{"formula": "La2Pt4GeSi3", "sg": "#115", "case": "N_{i}⁰ center, 30-atom cell, from the pure elements", "xc": "BEEF-vdW", "remark": "doubtful: it includes the strain energy of another functional's geometry", "E_f [eV]": 0.88}
{"formula": "IrSiS", "sg": "#14", "case": "Va_{Ir}⁰ center, Ir-rich", "xc": "r2SCANh", "E_f [eV]": 4.33}
{"formula": "beta-Ga2Se3", "sg": "Cc", "case": "neutral Ga vacancy, Ga-rich", "xc": "r2SCAN+rVV10", "E_f [eV]": 3.30}
{"formula": "cubic HfV2O7", "sg": "#205", "case": "Va_{O}⁰ center, site 24d at 0.06 0.7 0.41, O-rich", "xc": "r2SCAN meta-GGA", "E_f [eV]": 5.04}
{"formula": "intermetallic Sr3Ag2In9", "sg": "#12", "case": "In_{Sr}⁰ center (17-fold site), 28-atom cell, from the pure elements", "xc": "GGA-PBEsol", "E_f [eV]": 2.11}
{"formula": "intermetallic Ta5CuAu4", "sg": "#65", "case": "Va_{Cu}⁰ center, Cu-rich", "xc": "GGA-PBEsol", "E_f [eV]": 1.85}
{"formula": "ScFe2CP", "sg": "Cmcm", "case": "neutral Fe-on-P antisite, 30-atom cell, from the pure elements", "xc": "DFT-LDA", "remark": "doubtful: it includes the strain energy of another functional's geometry", "E_f [eV]": 3.53}
{"formula": "gadolinium palladium oxide GdPd2O4", "sg": "#88", "case": "Va_{Gd}⁰ center, 28-atom cell, from the pure elements", "xc": "HSE06 hybrid DFT", "remark": "doubtful: it includes the strain energy of another functional's geometry", "E_f [eV]": 13.11}
{"formula": "strontium silver silicide SrAg2Si2", "sg": "#139", "case": "Va_{Sr}⁰ center, 25-atom cell, from the pure elements", "xc": "r2SCAN meta-GGA", "E_f [eV]": 4.05}
{"formula": "intermetallic AuCu4Sn3", "sg": "#25", "case": "Va_{Sn}⁰ center (site 1 of 3), 32-atom cell, from the pure elements", "xc": "AM05", "remark": "doubtful: it includes the strain energy of another functional's geometry", "E_f [eV]": 2.30}
{"formula": "scandium hafnium nitride Sc4HfN5", "sg": "#71", "case": "Va_{Sc}⁰ center, site 4i at 0 0 0.4, Sc-rich", "xc": "r2SCAN meta-GGA", "E_f [eV]": 4.94}
{"formula": "intermetallic Mg2PdGa8", "sg": "#123", "case": "Va_{Ga}⁰ center (site 1 of 3), 33-atom cell, from the pure elements", "xc": "HSE06 hybrid DFT", "remark": "doubtful: it includes the strain energy of another functional's geometry", "E_f [eV]": -0.21}